According to r2SCAN+rVV10, CuSbS3 (R-3, no. 148) has a constant-volume heat capacity at 50 K of 28.0 J/(mol K), a constant-volume heat capacity at 100 K of 63.5 J/(mol K), a constant-volume heat capacity at 200 K of 101.0 J/(mol K), a constant-volume heat capacity at 298 K of 113.0 J/(mol K), a constant-volume heat capacity at 600 K of 121.5 J/(mol K) and a constant-volume heat capacity at 1000 K of 123.5 J/(mol K). At the r2SCAN+rVV10 level, ordered GeSe0.25S0.75 (P-1, no. 2) shows a constant-volume heat capacity at 50 K of 15.8 J/(mol K), a constant-volume heat capacity at 100 K of 31.0 J/(mol K), a constant-volume heat capacity at 200 K of 43.2 J/(mol K), a constant-volume heat capacity at 298 K of 46.6 J/(mol K), a constant-volume heat capacity at 600 K of 49.0 J/(mol K) and a constant-volume heat capacity at 1000 K of 49.6 J/(mol K). At the r2SCAN level, Mn2Fe3Al3 (Immm) shows a constant-volume heat capacity at 50 K of 24.8 J/(mol K), a constant-volume heat capacity at 100 K of 90.4 J/(mol K), a constant-volume heat capacity at 200 K of 156.8 J/(mol K), a constant-volume heat capacity at 298 K of 178.4 J/(mol K), a constant-volume heat capacity at 600 K of 193.6 J/(mol K) and a constant-volume heat capacity at 1000 K of 197.6 J/(mol K). At the r2SCAN+U level, Li2VF6 (P42/mnm) shows a constant-volume heat capacity at 50 K of 23.4 J/(mol K), a constant-volume heat capacity at 100 K of 75.6 J/(mol K), a constant-volume heat capacity at 200 K of 147.6 J/(mol K), a constant-volume heat capacity at 298 K of 180.9 J/(mol K), a constant-volume heat capacity at 600 K of 211.5 J/(mol K) and a constant-volume heat capacity at 1000 K of 219.6 J/(mol K).